First-principles data

Compound, Space group, Method, Result
Mo5Cr, #65, DFT-r2SCAN, conventional cell volume 180.7 Å³; number of atoms in the cell 12
RbNdTa2O6, P4/mmm, DFT-r2SCAN, unit cell volume (10 atoms) 165.5 Å³
HfGeO4 (hafnium germanate), #65, DFT-PBEsol, unit-cell volume 131.1 Å³; number of atoms in the cell 12
In2CF2, #164, DFT-PBEsol, volume of the conventional unit cell (5 atoms) 65.48 Å³
YAlO3 (yttrium monoaluminate), #160, DFT-PBEsol, "cell volume V (hexagonal axes, 15 atoms) 150.0 Å³; volume per atom 9.999 Å³"
Cu2TeBr6, #148, rVV10, unit cell volume (hexagonal axes) 770.9 Å³; number of atoms in the cell 27; volume per atom 28.55 Å³
CoSi (cobalt monosilicide), #225, GFN1-xTB (tight binding), unit cell volume 104.3 Å³; number of formula units Z 4; volume per atom 13.04 Å³
U2Ir2Ge3Sb, #71, DFT-PBE, volume of the conventional unit cell (Z = 4) 645.1 Å³